DFT results

Q: What does HSE06+BSE give for La2S2BrI in Pmm2 (remark: doubtful)?
A: The E_b (lowest direct exciton) is 0.692 eV, the photon energy of the first optically allowed exciton resonance is 3.304 eV and the n at 589 nm including e–h interaction is 2.266.

Task: estimate the HSE06+BSE result for MgLa2HfO6 in R3 (on the lattice of MgY2HfO6) (remark: doubtful).
Answer: E_b (lowest direct exciton) 0.679 eV, photon energy of the first optically allowed exciton resonance 5.760 eV, photon energy at which the absorption coefficient reaches 10 μm⁻¹ 5.721 eV, spectral reflectance at 589 nm 13.28 % and refractive index at 589 nm 2.147

Task: estimate the HSE06+BSE result for perovskite KZnF3 in Pm-3m (at 10 GPa).
Answer: E_b (lowest direct exciton) 1.588 eV, photon energy of the first optically allowed exciton resonance 7.789 eV and n at 589 nm including e–h interaction 1.562
When KZnF3 (Pm-3m) at ambient pressure is measured, the refractive index is 1.53 (at 589 nm).

Q: What does HSE06+BSE give for TaHfScO6 in P-31c (-0.75% biaxial strain in the (0001) plane)?
A: The E_b (lowest direct exciton) is 0.594 eV, the photon energy of the first optically allowed exciton resonance is 4.833 eV and the n at 589 nm including e–h interaction is 2.248.

Q: What does G0W0+BSE give for SrLi2Te2 in P-3m1?
A: The E_b (lowest direct exciton) is 0.448 eV, the photon energy of the first optically allowed exciton resonance is 4.144 eV and the n at 589 nm including e–h interaction is 2.432.

Task: estimate the G0W0+BSE result for rock-salt KBr in Fm-3m (+3% uniaxial strain along [111]).
Answer: E_b (lowest direct exciton) 0.815 eV, photon energy of the first optically allowed exciton resonance 6.485 eV and n at 589 nm including e–h interaction 1.665
When unstrained KBr (Fm-3m) is measured, the exciton binding energy is 700 meV (Frenkel exciton) and the refractive index is 1.52 (at 10000 nm).

Q: What does HSE06+BSE give for BiHgRbBr6 in P312?
A: The E_b (lowest direct exciton) is 0.981 eV and the photon energy of the first optically allowed exciton resonance is 2.516 eV.

Task: estimate the G0W0+BSE result for AlAsO4 in F-43m.
Answer: E_b (lowest direct exciton) 1.993 eV and n at 589 nm including e–h interaction 1.442
When AlAsO4 (trigonal, P3121) is measured, the refractive index is 1.596 (at 589.6 nm).

Q: What does HSE06+BSE give for AlPO4 in P2_1 (+2.4% biaxial strain in the (001) plane)?
A: The E_b (lowest direct exciton) is 1.498 eV and the n at 589 nm including e–h interaction is 1.500.
Experimentally, unstrained AlPO4 (berlinite, P3121) has a refractive index of 1.524 (mean of ordinary and extraordinary indices, wavelength not clearly stated).

Q: What does HSE06+BSE give for LuAgMo2O8 in P-3m1 (remark: doubtful)?
A: The E_b (lowest direct exciton) is 1.796 eV, the photon energy of the first optically allowed exciton resonance is 3.853 eV and the n at 589 nm including e–h interaction is 1.999.

Task: estimate the HSE06+BSE result for NaSeO2F in P2_1/m.
Answer: E_b (lowest direct exciton) 3.132 eV and photon energy of the first optically allowed exciton resonance 2.641 eV

Q: What does HSE06+BSE give for PbC2O4 in C2/c?
A: The E_b (lowest direct exciton) is 1.517 eV and the n at 589 nm including e–h interaction is 2.084.